First-principles data

formula; space group; system; experimental value; method; E_vac − E_CBM [eV]
rhombohedral VCu3Te3S; R3m; (11-20)-oriented surface, CuTe-terminated, with CuVTeS beneath, from the bulk band edges; -; HSE06; 3.51
orthorhombic CrY2S4; Pca2_1; (100)-oriented surface, S-terminated, with 2 S beneath, from the bulk band edges; -; r2SCAN; 4.34
La3SiN4F; Pnma; (011) surface, ending in F over La, from the bulk band edges; -; r2SCAN; 0.41
tetragonal BeAg2GeS4; I-4; (001)-oriented surface, terminated by a half layer of AgBe, with 2 S beneath, from the bulk band edges; -; HSE06; 4.24
monoclinic B2NAs; C2; 2D slab, number of layers: 2; -; r²SCAN+rVV10; 3.71
trigonal Y2CN2O2; P-3m1; (11-20)-oriented surface, 7.4 Å slab; -; HSE12; 1.16
B1 lead telluride; -; (210)-oriented surface, terminated by a half layer of PbTe, with PbTe beneath, from the bulk band edges; PbTe (Fm-3m): surface electron affinity 4.6 eV; r²SCAN+rVV10; 3.76
V2P4S13; P-1; (011) surface, ending in 2 S over 2 S and S, from the bulk band edges; -; r²SCAN+rVV10; 5.16
orthorhombic barium tetratitanate (BaTi4O9); Pmmn; (012)-oriented surface, O-terminated, with Ba (out of BaTi2O), TiO3, Ti, O, O, O, O, Ti2O (out of BaTi2O) and O beneath, from the bulk band edges; -; HSE06; 2.86
SrGa2O4; P21/c; (100) surface, ending in O over Sr, from the bulk band edges; -; HSE06; 2.18
BaCaMnTe3; Cmcm; (130) surface, ending in Mn over Ba, from the bulk band edges; -; r²SCAN+rVV10; 2.91
hexagonal Zr2N2S; P6_3/mmc; (10-12)-oriented surface, Zr-terminated, with N beneath, from the bulk band edges; -; r2SCAN; 2.57
orthorhombic cadmium telluride (CdTe); Pnma; (001)-oriented surface, 15.3 Å slab; CdTe (zinc blende, F-43m): surface electron affinity 4.3 eV; PBEsol; 4.27
RuGa3; P42/mnm; (111) surface, ending in half a plane of Ga over Ga, from the bulk band edges; -; r2SCAN; 4.00
monoclinic HgTlLiTe2; C2/m; (110)-oriented surface, 8.6 Å slab; -; rev-vdW-DF2; 3.65
rhombohedral Sr6ScGaB6O18; R-3; (11-20)-oriented surface, SrO-terminated, with Sr beneath, from the bulk band edges; -; HSE06; -1.62
SrHOI; P63mc; (11-20) surface, 8.4 Å film; -; r2SCAN; 1.62
tetragonal AgSrSeF; P4/nmm; (101)-oriented surface, Sr-terminated, with AgF beneath, from the bulk band edges; -; HSE06; 1.70
sinhalite (AlMgBO4); -; (121)-oriented surface, terminated by O (out of Mg2BO3), with a half layer of O, 3 O, Mg2BO2 (out of Mg2BO3) and Al4B2O2 beneath, from the bulk band edges; -; r2SCAN; 1.06
rhombohedral DyLiSe2; R-3m; (11-20)-oriented surface, 4.0 Å slab; -; EV93; 4.58
monoclinic VNiO4; C2/c; (110)-oriented surface, 9.0 Å slab; -; r2SCAN; 7.25
La3SbSe6; Cmc21; (021) surface, ending in Se over Sb, from the bulk band edges; -; r²SCAN+rVV10; 3.85
namansilite (MnNaSi2O6); -; (110)-oriented surface, 12.6 Å slab; -; r2SCAN; 5.12
monoclinic ScAuBaTe3; P2_1/m; (100)-oriented surface, Au-terminated, with Te beneath, from the bulk band edges; -; r²SCAN+rVV10; 3.88
HfSnO4; Cmmm; (110) surface, ending in O over Hf, from the bulk band edges; -; HSE06; 4.84
trigonal Sr3Te2Se; P-3m1; (10-10)-oriented surface, terminated by a half layer of SrSe, with SrTe beneath, from the bulk band edges; -; HSE06; 2.29
K6CdO4; P63mc; (11-20) surface, ending in K (out of KO) over O (out of KO) and K, from the bulk band edges; -; HSE06; -0.41
TlInF3; I4/mmm; (100) surface, 4.3 Å film; -; HSE06; 2.44
monoclinic ordered Hf0.8Zr0.2Se1.6Te0.4; Cm; 2D slab, 1-layer; -; r²SCAN+D3(BJ)-ATM; 4.97
orthorhombic CsO4I; Pnma; (001) surface, 7.2 Å film; -; HSE06; 3.66
Ag3NbSe2S2; Cmm2; (111) surface, ending in Ag (out of Ag2Se) over S, from the bulk band edges; -; HSE06; 2.81
monoclinic ThSe2Cl2; C2/m; 2D slab, number of layers: 2; -; MGGAC; 4.24